formula, symmetry, case, method, remark, result
HfNbSe2Te2, P-3m1, -, DFT-HSE06, doubtful: it includes the strain energy of another functional's geometry, E_f -1.02 eV per atom
LiHgPO₄, "P-42₁m, no. 113", -, DFT-r2SCAN, -, conduction-band effective mass 0.42 mₑ
boron monoselenide, -, "two-dimensional crystal, bilayer, 0° twist, Se atop B", r2SCAN+rVV10, -, interlayer binding energy of the bilayer 0.262 J m-2
Ba₂Cu₂TeSeF₂, "P4mm, no. 99", -, DFT-HSE06, -, electronic dielectric constant 5.34; optical refractive index 2.31; double refraction 0.371; electronic zero-frequency reflectivity R(0) 0.157; electronic dipole polarizability 24.6 Å³ per formula unit
Cu₃Al, "P6₃/mmc, no. 194", -, DFT-r2SCAN, -, D(E) averaged from about 0.2 eV below to about 0.2 eV above E_F 0.303 states/eV per atom; energy relative to the Fm-3m phase -14.19 meV atom⁻¹
BeZnGe₂As₄, "I-4, no. 82", "Zn-on-Be antisite defect, at the chemical potential limit most favorable to the defect", r2SCAN with HSE06 band edges, -, defect formation energy at mid-gap 0.04 eV
rocksalt zirconium carbide, "Fm-3m, no. 225", -, "phonons alone in r2SCAN, at 300 K", -, electronic mean free path ℓ at T = 300 K calculated with r²SCAN 20.5 nm
C₃H₅N₄NaO₆, "P2₁/c, no. 14", -, r2SCAN+rVV10, -, number of 2p electrons per carbon atom in filled states 2.7; barycentre of the filled part of the C 2p band referenced to the valence band edge E_v -5.18 eV; number of 2p electrons per oxygen atom in filled states 4.5; barycentre of the filled part of the O 2p band referenced to the valence band edge E_v -3.26 eV; number of 2p electrons per nitrogen atom in filled states 2.7; barycentre of the filled part of the N 2p band referenced to the valence band edge E_v -6.96 eV
ordered Sn₀.₅Ge₀.₅F₃, "Fm-3m, no. 225", -, DFT-r2SCAN, has imaginary modes, "lowest phonon frequency ω_min (imaginary shown as negative) -62 cm^-1; maximum phonon frequency 648 cm^-1; ω_LO,max at Γ 640 cm^-1"
FeRh₂Pt, "I-4m2, no. 119", -, DFT-r2SCAN, -, "normalized volume derivative of the magnetic moment, (V/M)(dM/dV) 1.51; B 239 GPa"
CrPd₁₂Ag₃, "P4/mmm, no. 123", -, DFT-r2SCAN, -, E_f -0.06 eV per atom
Ni2Si on InAs(110), -, -, r2SCAN with HSE06 band edges, this method failed a lab check: a barrier's change between two contacts on one III–V crystal; this method failed a lab check: a barrier's change between two nitrides or other such compounds on Si or Ge, electron barrier height -0.423 eV; hole barrier height 0.672 eV
Sc₄Pd₃Pt₂, "C2/m, no. 12", -, DFT-r2SCAN, -, imaginary dielectric function ε_2 (interband only) at 3 eV 9.6; imaginary dielectric function ε_2 (interband only) at 5 eV 11
Ba₄HfTi₃O₁₂, "I4mm, no. 107", "Ba vacancy diffusion, ion charge: 2, path: the easiest", HSE06 on a learned potential's paths, -, migration barrier E_m 4.40 eV
LaAgGa6, P4/mmm, -, DFT-r2SCAN, -, computed band-gap energy 0.00 eV
ordered Ba₀.₅Sr₂.₅As₂, "C2/m, no. 12", -, r2SCAN+rVV10 shifted to the HSE06 gap, -, long-wavelength refractive index 2.89; electronic dielectric constant 8.38; refractive index at 589 nm 3.25; optical anisotropy Δn in the long-wavelength limit 0.169; birefringence (λ = 589 nm) 0.532; energy at which direct absorption first reaches 1 per micrometre 0.91 eV